Simulation summary

- zircon-type HfSiO4, oxygen divacancy: HSE06 hybrid DFT (4+/2+) defect level above the top of the valence band 3.31 eV, (4+/2+) defect level below the bottom of the conduction band 3.93 eV, (2+/+) defect level above the top of the valence band 3.38 eV, (2+/+) defect level below the bottom of the conduction band 3.86 eV, (+/0) defect level above the top of the valence band 4.09 eV, donor ionization energy (+/0) 3.15 eV
- SrMg3Ag2 (P6/mmm, #191): r2SCAN+rVV10 mass per unit volume 4.37 g/cm3, formation energy with respect to competing phases 1 meV atom⁻¹, cohesive energy per atom 2.48 eV atom⁻¹, electronic DOS g(E_F) 0.44 per eV per atom
- ScMgPt2 (Cmmm, #65): r2SCAN meta-GGA spectral extent of optical hyperbolicity 0.00 eV, average interband ε₂ between 800 and 2500 nm 36
- Ba3SrNiO5 (P4/nmm, #129): HSE06, on the structure from r2SCAN+U electronic part of the relative permittivity (ε_el) 3.80
- Sr3WN3 (P63/m, #176): r2SCAN meta-GGA incompressibility 61 GPa
- Cr2RhTe6 (P-31m): r2SCAN+rVV10 mean atoms-in-molecules (AIM) charge on Cr 0.91 e, mean atoms-in-molecules (AIM) charge on Rh -0.16 e, mean atoms-in-molecules (AIM) charge on Te -0.28 e
- Te (R-3, #148): r2SCAN+rVV10 and r2SCAN α_h 0.190, hole polaron stabilization energy 2.9 meV, polaron mass for holes 0.21 m_0, average LO phonon energy 15 meV
- SrHfNiAs2 (I-4m2): SCAN+rVV10 volume 21.1 A^3/atom
- NaSn3P3 (Pmc21, #26): r2SCAN+rVV10 ⟨V_Bader⟩(Na) 10.0 Å3, ⟨V_Bader⟩(Sn) 26.8 Å3, ⟨V_Bader⟩(P) 31.3 Å3
- R-3m B6As(01-12) on Pm-3m SrTiO3(110): r2SCAN+rVV10 work of separation (WoS) 2.56 J m-2, minimum interfacial distance 1.43 Å, interface dipole Δ 1.21 eV
- Mg2RhIrO8 (Cmmm, #65): r2SCAN meta-GGA real part of the dielectric function at 633 nm 3.2, ε″(633 nm) 17
- Na2AuBi (Cmcm, #63): r2SCAN+SOC (remark: The undoped crystal's own electrons and holes change the coefficient by 10 μV/K or more up to 10¹⁸ per cm³ at 300 K, up to 10¹⁹ at 600 K and up to 10²⁰ at 900 K, and the second set's often at heavier doping and lower temperature too. Those values hang on the gap, and on giving electrons and holes the same relaxation time. r2SCAN usually makes a gap too narrow. HSE06 gives these bands a gap of 0.39 eV) Seebeck coefficient at zero doping and T = 300 K 103 μV/K, Seebeck coefficient at zero doping and T = 600 K 32 μV/K, Seebeck coefficient at zero doping and T = 900 K 0 μV/K
- ZrPtIn (P-62c, #190): r2SCAN meta-GGA 11 component of the elastic stiffness tensor in Voigt notation 253 GPa, 12 component of the elastic stiffness tensor in Voigt notation 114 GPa, 13 component of the elastic stiffness tensor in Voigt notation 111 GPa, 33 component of the elastic stiffness tensor in Voigt notation 202 GPa, 44 component of the elastic stiffness tensor in Voigt notation 84.6 GPa
- Ca2PuO5 (C2/c, #15): r2SCAN meta-GGA average electron effective mass 30.00 m_0
- ScNiIn2 (Cmcm, #63): r2SCAN meta-GGA ħω_p 3.66 eV, rms electron group velocity at E_F 4.87 ×10⁵ m/s, product of resistivity and mean free path 18.9 ×10⁻¹⁶ Ω m², smallest principal plasma frequency 2.89 eV, maximum plasma frequency 4.35 eV, ρ_0λ along the best axis 13.6 ×10⁻¹⁶ Ω m²
- C19H15N3O2 (P-1): r2SCAN+rVV10 2p orbital population per N atom (occupied states) 3.6, occupied N 2p band center relative to the valence band maximum -4.34 eV
- Cu11As3 (Amm2, #38): r2SCAN meta-GGA L* 82, a* (CIELAB colour) -1, b* (CIELAB color) 3, CIELAB chroma 3
- Sr2Y2Cu2O7 (Ima2, #46): r2SCAN meta-GGA energy separation to the next valence band of the same spin 0.00 eV
- In3Ta2O6 (P63/mcm, #193): r2SCAN+rVV10 energy width ΔE of the transparent range above the lowest plasmon resonance 0.19 eV, hyperbolic window width ΔE 3.03 eV, metric chroma (C*) 5, lightness index L* 80, redness (a*) 2, color coordinate b* 5
- In3Sn4O12 (R3, #146): r2SCAN meta-GGA enthalpy of formation -1.76 eV atom⁻¹
- Ca2TaSnO6 (R3, #146): r2SCAN meta-GGA density of electronic states g(E) within roughly 0.2 eV on either side of the Fermi level 0.275 states/eV per atom
- Ni3Pt2 (R-3m, #166): r2SCAN meta-GGA electronic density of states N(E_F) with SO coupling 1.01 per eV per atom, cohesive energy per atom with spin-orbit coupling (SOC) 4.84 eV atom⁻¹
- Cu4Zr7S16 (R3m, #160), Zr-on-Cu antisite defect, Wyck. 3a, frac. coords. 0 0 0.29, most defect-favoring growth limit: r2SCAN with HSE06 band edges (remark: further charges may be stable; Its formation energy is below zero at every Fermi level, so either the crystal takes up this defect in bulk, or a competing phase that would limit it isn't listed) formation energy (E_F = E_g/2) -1.81 eV
- IrZnGe2 (Cmcm, #63): r2SCAN meta-GGA L* 76, a* (CIELAB colour) -2, b* (CIELAB color) 3, CIELAB chroma 4